First-principles data

| crystal | space group | theory | result |
|---|---|---|---|
| CrVSe4 | P2/m | r2SCAN+rVV10 | V quadrupolar coupling constant C_Q (absolute value) 3.14 MHz; frequency of the uppermost V NQR line 0.639 MHz |
| orthorhombic Rb2ZrTiS5 | Cmc2_1, no. 36 | r2SCAN+rVV10 | Ti quadrupolar coupling constant C_Q (absolute value) 19.9 MHz; frequency of the uppermost Ti NQR line 4.07 MHz |
| tetragonal SrCu2F11 | I4/mcm, no. 140 | DFT (r2SCAN) | Cu quadrupolar coupling constant C_Q (absolute value) 57.8 MHz; frequency of the uppermost Cu NQR line 28.9 MHz |
| MnFeCoGa | Pmmm | DFT (r2SCAN) | Ga quadrupolar coupling constant C_Q (absolute value) 3.25 MHz; frequency of the uppermost Ga NQR line 1.78 MHz |
| monoclinic KMnPaO5 | C2/c, no. 15 | r2SCAN+U | Mn quadrupolar coupling constant C_Q (absolute value) 13.5 MHz; frequency of the uppermost Mn NQR line 3.85 MHz |
| C13H12ClNO2 | P-1 | r2SCAN+rVV10 | Cl quadrupolar coupling constant C_Q (absolute value) 67.3 MHz; frequency of the uppermost Cl NQR line 33.8 MHz |
| BaCu2GeSeS3 | P1 | DFT (r2SCAN) | Ge quadrupolar coupling constant C_Q (absolute value) 5.33 MHz; frequency of the uppermost Ge NQR line 0.864 MHz; EFG tensor eigenvalue V_zz for Se 29.1 ×10²¹ V/m²; asymmetry parameter η of the Se EFG tensor 0.53 |
| triclinic HfTiNb4 | P-1, no. 2 | DFT (r2SCAN) | Ti quadrupolar coupling constant C_Q (absolute value) 10.3 MHz; frequency of the uppermost Ti NQR line 2.13 MHz |
| rhombohedral Na3PdSc3O8 | R-3m, no. 166 | DFT (r2SCAN) | Sc quadrupolar coupling constant C_Q (absolute value) 19.4 MHz; frequency of the uppermost Sc NQR line 4.16 MHz |
| orthorhombic Hf4AlN2 | Cmcm, no. 63 | DFT (r2SCAN) | N quadrupolar coupling constant C_Q (absolute value) 0.643 MHz; frequency of the uppermost N NQR line 0.608 MHz |
| monoclinic SrZr2F10 | C2/c, no. 15 | DFT (r2SCAN) | Zr quadrupolar coupling constant C_Q (absolute value) 20.0 MHz; frequency of the uppermost Zr NQR line 5.87 MHz |
| tetragonal V2Co2GaSb | I-42d, no. 122 | DFT (r2SCAN) | Co quadrupolar coupling constant C_Q (absolute value) 24.5 MHz; frequency of the uppermost Co NQR line 4.80 MHz; EFG tensor eigenvalue V_zz for Ga -1.54 ×10²¹ V/m²; asymmetry parameter η of the Ga EFG tensor 0.00; Ga quadrupolar coupling constant C_Q (absolute value) 6.36 MHz; frequency of the uppermost Ga NQR line 3.18 MHz |
| Cu2CdSnSe2S2 | C2 | DFT (r2SCAN) | S quadrupolar coupling constant C_Q (absolute value) 16.6 MHz; frequency of the uppermost S NQR line 8.44 MHz |
| tetragonal La2MnRh3Ge4 | P-4m2, no. 115 | DFT (r2SCAN) | Mn quadrupolar coupling constant C_Q (absolute value) 7.68 MHz; frequency of the uppermost Mn NQR line 2.09 MHz |
| tetragonal Sr2PdAu7 | P-4m2, no. 115 | DFT (r2SCAN) | Pd quadrupolar coupling constant C_Q (absolute value) 86.4 MHz; frequency of the uppermost Pd NQR line 25.9 MHz |
| monoclinic BaTc2O8 | C2/m, no. 12 | DFT (r2SCAN) | Tc quadrupolar coupling constant C_Q (absolute value) 13.2 MHz; frequency of the uppermost Tc NQR line 2.14 MHz |
| orthorhombic Li2HfSe2S | Immm, no. 71 | DFT (r2SCAN) | Hf quadrupolar coupling constant C_Q (absolute value) 716 MHz; frequency of the uppermost Hf NQR line 150 MHz; EFG tensor eigenvalue V_zz for Se -5.10 ×10²¹ V/m²; asymmetry parameter η of the Se EFG tensor 0.27; EFG tensor eigenvalue V_zz for S 3.98 ×10²¹ V/m²; asymmetry parameter η of the S EFG tensor 0.01 |
| triclinic C10H10N4OS | P-1, no. 2 | r2SCAN+rVV10 | S quadrupolar coupling constant C_Q (absolute value) 37.6 MHz; frequency of the uppermost S NQR line 19.5 MHz |
| tetragonal La2Sc2O | P4/mmm, no. 123 | DFT (r2SCAN) | O quadrupolar coupling constant C_Q (absolute value) 1.52 MHz; frequency of the uppermost O NQR line 0.455 MHz |
| triclinic C34H42Cl2N2 | P-1, no. 2 | r2SCAN+rVV10 | Cl quadrupolar coupling constant C_Q (absolute value) 68.6 MHz; frequency of the uppermost Cl NQR line 34.4 MHz |
| orthorhombic LaScCu10 | Pmmm, no. 47 | DFT (r2SCAN) | Sc quadrupolar coupling constant C_Q (absolute value) 18.7 MHz; frequency of the uppermost Sc NQR line 3.99 MHz |
| KCr(C2O4)2·2H2O | C2/m | r2SCAN+U | Cr quadrupolar coupling constant C_Q (absolute value) 8.34 MHz; frequency of the uppermost Cr NQR line 4.21 MHz; EFG tensor eigenvalue V_zz for H 2.96 ×10²¹ V/m²; asymmetry parameter η of the H EFG tensor 0.14; H quadrupolar coupling constant C_Q (absolute value) 0.205 MHz; frequency of the uppermost H NQR line 0.161 MHz |
| K3Fe(SO4)3 | R-3 | r2SCAN+U | S quadrupolar coupling constant C_Q (absolute value) 4.89 MHz; frequency of the uppermost S NQR line 2.78 MHz |
| orthorhombic VRuIr | Cmcm, no. 63 | DFT (r2SCAN) | Ru quadrupolar coupling constant C_Q (absolute value) 21.4 MHz; frequency of the uppermost Ru NQR line 6.29 MHz |
| orthorhombic CaCu3O4 | Cmmm, no. 65 | r2SCAN+U | O quadrupolar coupling constant C_Q (absolute value) 4.70 MHz; frequency of the uppermost O NQR line 1.26 MHz |
| tetragonal Mg2PtBi | P4/mmm, no. 123 | DFT (r2SCAN) | Bi quadrupolar coupling constant C_Q (absolute value) 250 MHz; frequency of the uppermost Bi NQR line 41.6 MHz |
| orthorhombic Cs2ScTe3 | Cmcm, no. 63 | r2SCAN+rVV10 | Sc quadrupolar coupling constant C_Q (absolute value) 9.13 MHz; frequency of the uppermost Sc NQR line 1.95 MHz |
| monoclinic Pd3Bi2Sb2 | C2/m, no. 12 | DFT (r2SCAN) | Sb quadrupolar coupling constant C_Q (absolute value) 200 MHz; frequency of the uppermost Sb NQR line 53.5 MHz |
| monoclinic Cs2Ru2OF10 | P2/c, no. 13 | DFT (r2SCAN) | Ru quadrupolar coupling constant C_Q (absolute value) 58.3 MHz; frequency of the uppermost Ru NQR line 17.1 MHz; EFG tensor eigenvalue V_zz for O 5.92 ×10²¹ V/m²; asymmetry parameter η of the O EFG tensor 0.06; O quadrupolar coupling constant C_Q (absolute value) 3.66 MHz; frequency of the uppermost O NQR line 1.10 MHz |
| BaGaN | C2/m | DFT (r2SCAN) | Ga quadrupolar coupling constant C_Q (absolute value) 18.4 MHz; frequency of the uppermost Ga NQR line 9.21 MHz; EFG tensor eigenvalue V_zz for N -1.31 ×10²¹ V/m²; asymmetry parameter η of the N EFG tensor 0.59; N quadrupolar coupling constant C_Q (absolute value) 0.649 MHz; frequency of the uppermost N NQR line 0.582 MHz |
| Ba2CaPd4Ge3 | P-4m2 | DFT (r2SCAN) | Ca quadrupolar coupling constant C_Q (absolute value) 3.93 MHz; frequency of the uppermost Ca NQR line 0.841 MHz |
| rhombohedral Ca2La2Pt3 | R-3m, no. 166 | DFT (r2SCAN) | La quadrupolar coupling constant C_Q (absolute value) 20.7 MHz; frequency of the uppermost La NQR line 4.44 MHz |